DFT results

Within DFT-r2SCAN, ZnCuAg$_2$F$_6$ (space group P2$_1$/c) is found to have an electron effective mass of 28.00 m_e.
Ti$_2$CuLa$_5$O$_7$S$_5$ (space group Pnma) was studied in DFT-r2SCAN, where its electron effective mass equals 3.40 m_e.
TiLi$_2$Se$_3$ (space group Imm2) was studied in mTASK (remark: doubtful), where its electron effective mass equals 2.10 m_e.
Within r2SCAN+rVV10, Pd2N2F3 (space group C2/m) is found to have an electron effective mass of 1.20 m_e.
Within DFT-PBEsol, Zn$_2$CdMg$_2$S$_5$ (space group I$\bar{4}$m2) is found to have an electron effective mass of 0.20 m_e.
Within DFT-r2SCAN, VBaS$_3$ (space group Pnma) is found to have an electron effective mass of 2.50 m_e.
Within r2SCAN+rVV10, RhIBr2 (space group C2/m) is found to have an electron effective mass of 1.90 m_e.
SnHf$_4$S$_3$Se$_7$ (space group P3m1) was studied in BEEF-vdW (remark: doubtful: the gap is so narrow that the bands may be inverted), where its electron effective mass equals 0.51 m_e.
Within DFT-r2SCAN, InBi$_2$S$_4$I (space group C2/m) (-3% (001) biaxial strain) is found to have an electron effective mass of 0.38 m_e.
Within BLYP, TaNa$_3$O$_4$ (space group C2/m) (remark: doubtful) is found to have an electron effective mass of 1.07 m_e.
Cs2LiAu3F12 (space group R-3) was studied in DFT-r2SCAN, where its electron effective mass equals 15.00 m_e.
C16H17NO5S (space group P-1) was studied in r2SCAN+rVV10, where its electron effective mass equals 43.00 m_e.
Within DFT-PBEsol, AlB$_2$PAs$_2$ (space group Imm2) is found to have an electron effective mass of 0.34 m_e.
MnFrBr$_3$ (space group P6$_3$/mmc) was studied in MGGAC (remark: not the ground state), where its electron effective mass equals 1.66 m_e.
C10H12N2O5 (space group P21) was studied in r2SCAN+rVV10, where its electron effective mass equals 6.20 m_e.
V$_5$Ti$_3$MgO$_{16}$ (space group P1) was studied in r2SCAN+U, where its electron effective mass equals 3.60 m_e.